Compound & Symmetry & Method & Result \\
\hline
LaMg2Ag2Sn2 & R-3m & r²SCAN & energy above the convex hull 14 meV per atom; energy of cohesion 3.24 eV atom⁻¹; N(E$_F$) 0.29 per eV per atom; Sommerfeld constant without mass enhancement 4.76 mJ/(mol K²); volumetric mass density 6.54 g/cc; heat of formation with spin-orbit effects included -0.441 eV atom⁻¹ \\
Al$_3$AuSc$_2$ & R$\bar{3}$m, No. 166 & r²SCAN & energy above the convex hull 19 meV per atom; energy of cohesion 4.37 eV atom⁻¹; N(E$_F$) 0.61 per eV per atom; Sommerfeld constant without mass enhancement 8.64 mJ/(mol K²); volumetric mass density 5.70 g/cc; heat of formation with spin-orbit effects included -0.675 eV atom⁻¹ \\
RhRu$_2$Ta$_3$ & P4/mmm, No. 123 & r²SCAN & energy above the convex hull 70 meV per atom; energy of cohesion 7.37 eV atom⁻¹; N(E$_F$) 0.62 per eV per atom; Sommerfeld constant without mass enhancement 8.76 mJ/(mol K²); volumetric mass density 14.86 g/cc; heat of formation with spin-orbit effects included -0.400 eV atom⁻¹ \\
NbTa$_7$ & I4/mmm, No. 139 & r²SCAN & energy above the convex hull 9 meV per atom; energy of cohesion 7.77 eV atom⁻¹; N(E$_F$) 1.26 per eV per atom; Sommerfeld constant without mass enhancement 23.76 mJ/(mol K²); volumetric mass density 15.64 g/cc; heat of formation with spin-orbit effects included -0.001 eV atom⁻¹ \\
Ba$_2$InMg & Fm$\bar{3}$m, No. 225 & r²SCAN & energy above the convex hull 70 meV per atom; energy of cohesion 2.35 eV atom⁻¹; N(E$_F$) 0.91 per eV per atom; Sommerfeld constant without mass enhancement 8.60 mJ/(mol K²); volumetric mass density 4.32 g/cc \\
AsNiP$_2$Si & Cm, No. 8 & r²SCAN & energy above the convex hull 103 meV per atom; energy of cohesion 4.00 eV atom⁻¹; N(E$_F$) 0.31 per eV per atom; Sommerfeld constant without mass enhancement 3.65 mJ/(mol K²); volumetric mass density 4.54 g/cc \\
Ga$_3$Ge$_2$RuY$_3$ & P$\bar{6}$2m, No. 189 & r²SCAN & energy above the convex hull 0.0 meV per atom; energy of cohesion 4.70 eV atom⁻¹; N(E$_F$) 0.30 per eV per atom; Sommerfeld constant without mass enhancement 6.39 mJ/(mol K²); volumetric mass density 6.76 g/cc \\
Ba2Ag4Ga3Ge & P-4m2 & r²SCAN & energy above the convex hull 91 meV per atom; energy of cohesion 3.09 eV atom⁻¹; N(E$_F$) 0.59 per eV per atom; Sommerfeld constant without mass enhancement 13.8 mJ/(mol K²); volumetric mass density 6.99 g/cc \\
AlIn$_6$Mg$_{12}$ & R$\bar{3}$, No. 148 & r²SCAN & energy above the convex hull 102 meV per atom; energy of cohesion 2.05 eV atom⁻¹; N(E$_F$) 0.37 per eV per atom; Sommerfeld constant without mass enhancement 16.5 mJ/(mol K²); volumetric mass density 3.75 g/cc \\
HfIr$_2$Zr & Cmcm, No. 63 & r²SCAN & energy above the convex hull 49 meV per atom; energy of cohesion 7.56 eV atom⁻¹; N(E$_F$) 0.31 per eV per atom; Sommerfeld constant without mass enhancement 2.92 mJ/(mol K²); volumetric mass density 15.01 g/cc; heat of formation with spin-orbit effects included -0.974 eV atom⁻¹ \\
CoTiTe4 & P2/m & r2SCAN+rVV10 & energy above the convex hull 95 meV per atom; energy of cohesion 3.74 eV atom⁻¹; N(E$_F$) 0.42 per eV per atom; Sommerfeld constant without mass enhancement 6.00 mJ/(mol K²); volumetric mass density 6.73 g/cc; heat of formation with spin-orbit effects included -0.418 eV atom⁻¹ \\
AgNi$_3$Sb$_8$ & R$\bar{3}$, No. 148 & r²SCAN & energy above the convex hull 68 meV per atom; energy of cohesion 3.18 eV atom⁻¹; N(E$_F$) 0.32 per eV per atom; Sommerfeld constant without mass enhancement 8.9 mJ/(mol K²); volumetric mass density 8.01 g/cc; heat of formation with spin-orbit effects included -0.075 eV atom⁻¹ \\
NbTi$_2$Zn & I4/mmm, No. 139 & r²SCAN & energy above the convex hull 55 meV per atom; energy of cohesion 4.40 eV atom⁻¹; N(E$_F$) 0.85 per eV per atom; Sommerfeld constant without mass enhancement 8.04 mJ/(mol K²); volumetric mass density 6.42 g/cc \\
AsN$_2$Ti$_3$ & P6$_3$/mmc, No. 194 & r²SCAN & energy above the convex hull 99 meV per atom; energy of cohesion 5.97 eV atom⁻¹; N(E$_F$) 0.59 per eV per atom; Sommerfeld constant without mass enhancement 8.34 mJ/(mol K²); volumetric mass density 5.85 g/cc \\
Pt$_5$Ti$_6$Zn & C2/m, No. 12 & r²SCAN & energy above the convex hull 36 meV per atom; energy of cohesion 5.70 eV atom⁻¹; N(E$_F$) 0.65 per eV per atom; Sommerfeld constant without mass enhancement 18.4 mJ/(mol K²); volumetric mass density 11.96 g/cc; heat of formation with spin-orbit effects included -0.862 eV atom⁻¹ \\
V12Sn3As & Pmmm & r²SCAN & energy above the convex hull 36 meV per atom; energy of cohesion 4.50 eV atom⁻¹; N(E$_F$) 0.90 per eV per atom; Sommerfeld constant without mass enhancement 33.9 mJ/(mol K²); volumetric mass density 7.37 g/cc; heat of formation with spin-orbit effects included -0.206 eV atom⁻¹ \\
AlFe$_2$Y & Pmma, No. 51 & r²SCAN & energy above the convex hull 3 meV per atom; energy of cohesion 4.50 eV atom⁻¹; N(E$_F$) 0.49 per eV per atom; Sommerfeld constant without mass enhancement 4.60 mJ/(mol K²); volumetric mass density 5.45 g/cc \\
PtRh$_4$Zn$_5$ & P4/mmm, No. 123 & r²SCAN & energy above the convex hull 12 meV per atom; energy of cohesion 3.97 eV atom⁻¹; N(E$_F$) 0.37 per eV per atom; Sommerfeld constant without mass enhancement 8.7 mJ/(mol K²); volumetric mass density 11.54 g/cc; heat of formation with spin-orbit effects included -0.477 eV atom⁻¹ \\
Au$_8$BiSr$_3$ & R3m, No. 160 & r²SCAN & energy above the convex hull 101 meV per atom; energy of cohesion 3.47 eV atom⁻¹; N(E$_F$) 0.33 per eV per atom; Sommerfeld constant without mass enhancement 9.4 mJ/(mol K²); volumetric mass density 12.54 g/cc; heat of formation with spin-orbit effects included -0.557 eV atom⁻¹ \\
AgBa$_4$Ge & C2/c, No. 15 & r²SCAN & energy above the convex hull 70 meV per atom; energy of cohesion 2.82 eV atom⁻¹; N(E$_F$) 0.69 per eV per atom; Sommerfeld constant without mass enhancement 9.72 mJ/(mol K²); volumetric mass density 4.63 g/cc \\
LaNi3Al9 & R32 & r²SCAN & energy above the convex hull 14 meV per atom; energy of cohesion 4.38 eV atom⁻¹; N(E$_F$) 0.21 per eV per atom; Sommerfeld constant without mass enhancement 6.4 mJ/(mol K²); volumetric mass density 4.32 g/cc \\
Ca$_2$Cu$_2$La & P4/mbm, No. 127 & r²SCAN & energy above the convex hull 63 meV per atom; energy of cohesion 3.23 eV atom⁻¹; N(E$_F$) 0.77 per eV per atom; Sommerfeld constant without mass enhancement 9.05 mJ/(mol K²); volumetric mass density 4.34 g/cc \\
BaCaCu2Si2 & P-3m1 & r²SCAN & energy above the convex hull 53 meV per atom; energy of cohesion 3.90 eV atom⁻¹; N(E$_F$) 0.69 per eV per atom; Sommerfeld constant without mass enhancement 9.78 mJ/(mol K²); volumetric mass density 4.44 g/cc \\
AlB$_2$Sc$_2$ & Cmmm, No. 65 & r²SCAN & energy above the convex hull 42 meV per atom; energy of cohesion 5.50 eV atom⁻¹; N(E$_F$) 0.26 per eV per atom; Sommerfeld constant without mass enhancement 3.10 mJ/(mol K²); volumetric mass density 3.41 g/cc \\
BaBi$_2$Pd$_4$ & I4/mcm, No. 140 & r²SCAN & energy above the convex hull 13 meV per atom; energy of cohesion 3.80 eV atom⁻¹; N(E$_F$) 0.56 per eV per atom; Sommerfeld constant without mass enhancement 9.24 mJ/(mol K²); volumetric mass density 10.38 g/cc; heat of formation with spin-orbit effects included -0.468 eV atom⁻¹ \\
Ca$_4$Pd$_3$Rh & P4/mmm, No. 123 & r²SCAN & energy above the convex hull 46 meV per atom; energy of cohesion 3.83 eV atom⁻¹; N(E$_F$) 0.39 per eV per atom; Sommerfeld constant without mass enhancement 7.28 mJ/(mol K²); volumetric mass density 5.77 g/cc \\
B$_3$Co$_{10}$W & Fm$\bar{3}$m, No. 225 & r²SCAN & energy above the convex hull 57 meV per atom; energy of cohesion 5.38 eV atom⁻¹; N(E$_F$) 0.53 per eV per atom; Sommerfeld constant without mass enhancement 17.5 mJ/(mol K²); volumetric mass density 9.62 g/cc; heat of formation with spin-orbit effects included -0.102 eV atom⁻¹ \\
N$_4$NbTi$_2$Zr & P2/m, No. 10 & r²SCAN & energy above the convex hull 82 meV per atom; energy of cohesion 6.79 eV atom⁻¹; N(E$_F$) 0.42 per eV per atom; Sommerfeld constant without mass enhancement 7.92 mJ/(mol K²); volumetric mass density 6.68 g/cc \\
Cu$_2$Ga$_2$In & P6$_3$/mmc, No. 194 & r²SCAN & energy above the convex hull 62 meV per atom; energy of cohesion 3.21 eV atom⁻¹; N(E$_F$) 0.36 per eV per atom; Sommerfeld constant without mass enhancement 4.25 mJ/(mol K²); volumetric mass density 7.45 g/cc \\
Ba2Pt3SbO12 & R-3m & r²SCAN & energy above the convex hull 78 meV per atom; energy of cohesion 4.55 eV atom⁻¹; N(E$_F$) 0.28 per eV per atom; Sommerfeld constant without mass enhancement 11.9 mJ/(mol K²); volumetric mass density 7.71 g/cc; heat of formation with spin-orbit effects included -1.356 eV atom⁻¹ \\
InMg$_8$Ni$_2$ & C2/m, No. 12 & r²SCAN & energy above the convex hull 40 meV per atom; energy of cohesion 2.38 eV atom⁻¹; N(E$_F$) 0.35 per eV per atom; Sommerfeld constant without mass enhancement 9.1 mJ/(mol K²); volumetric mass density 3.40 g/cc \\
MnNbO$_6$Sr$_2$ & I4/m, No. 87 & r²SCAN & energy above the convex hull 7 meV per atom; energy of cohesion 5.99 eV atom⁻¹; N(E$_F$) 0.03 per eV per atom; Sommerfeld constant without mass enhancement 0.8 mJ/(mol K²); volumetric mass density 5.58 g/cc \\